Calculated properties

We ran r2SCAN on Y$_4$SiO$_8$ [C2/m, no. 12] and found that its mean distance from the Y site to its first shell of neighbours is 2.264 Å.